rev-vdW-DF2 gives Th₂SeS₃ (Pmc2₁, No. 26) (remark: the crystal is unstable) an energy to give off solid S of 2.03 eV per atom.